Calculated properties

Calculations on PdCoAs (F-43m) with LDA yield a unit cell volume (12 atoms) of 169.5 Å³.

With r²SCAN, we obtain for ZnPd3La3 (Cmcm) a unit cell volume of 666.7 Å³ and a number of formula units Z of 4.